Computed values

Crystal, Symmetry, Theory, Result
Mn₂Fe₂₁B₆, No. 225, DFT (r2SCAN), unit cell volume (116 atoms) 1217 Å³
Hf₆ScGaN, No. 156, hybrid DFT (HSE06), volume of the unit cell (9 atoms) 176.9 Å³
Al₅NP₄, No. 82, hybrid DFT (HSE06), cell volume 357.0 Å³; number of atoms in the cell 20
BaScSb, No. 139, DFT-PBE, conventional cell volume 399.7 Å³; number of formula units Z 4
Co4AlGa2Ge, Pmmm, DFT (r2SCAN), volume of the unit cell (8 atoms) 93.01 Å³
A15 V3Pb, Pm-3n, DFT (r2SCAN), volume of the conventional unit cell (8 atoms) 124.3 Å³; volume per atom 15.54 Å³
KCuAgI₃, No. 25, PET-MAD-S 1.6 (machine-learned potential), conventional cell volume (6 atoms) 201.7 Å³
CsK₂Rb₂F₅, No. 12, DFT (r2SCAN), unit cell volume 437.0 Å³; number of formula units Z 2
Cs₂Rb₂OI₂, No. 139, SevenNet-0 (machine-learned potential), volume of the conventional unit cell 623.7 Å³; number of formula units Z 2
Ta₃MoCo₃Al, No. 187, PET-OMat-S (machine-learned potential), cell volume V (8 atoms) 118.8 Å³
YMnRhGe2, I-4m2, DFT (r2SCAN), unit cell volume 175.3 Å³; number of atoms in the cell 10
YN, No. 194, DFT-PBEsol, volume of the conventional unit cell (4 atoms) 67.06 Å³
Ge₂BiSb₃Se₈, No. 21, PET-MAD-S 1.6 (machine-learned potential), unit cell volume 749.3 Å³; number of formula units Z 2
Cu₃TeS₄, No. 215, DFT-PBE, unit cell volume (8 atoms) 163.0 Å³; volume per atom 20.37 Å³
Sr₂PtGa, No. 160, rev-vdW-DF2, volume of the unit cell (hexagonal axes) 395.5 Å³; number of formula units Z 3; volume per atom 32.96 Å³
Al₂(CN₂)₃, No. 167, hybrid DFT (HSE06), "unit-cell volume (hexagonal axes, 66 atoms) 704.9 Å³"
Hf₃Zr₂TiAg₆, No. 35, DFT-PBEsol, unit cell volume (Z = 2) 447.1 Å³
Sc5GeSeS4, C2/m, PET-OMAD-S (machine-learned potential), unit cell volume 430.6 Å³; number of atoms in the cell 22; volume per atom 19.57 Å³
ThCu₂Si₂, No. 129, r2SCAN+SOC, conventional cell volume (10 atoms) 165.5 Å³
CsK₂TlF₄, No. 8, r2SCAN-L, unit cell volume 353.4 Å³; number of formula units Z 2; volume per atom 22.09 Å³
CaTl₂P₂, No. 194, hybrid DFT (HSE06), conventional cell volume 259.7 Å³; number of atoms in the cell 10
Hf₄V₂C₃S₃, No. 15, DFT (r2SCAN), unit-cell volume (Z = 4) 667.7 Å³
Ti₂SbTe₂, No. 164, r2SCAN+D4, cell volume V (Z = 1) 129.1 Å³
Nb₂Mo₃O₁₄, No. 31, DFT (r2SCAN), volume of the conventional unit cell (Z = 2) 537.7 Å³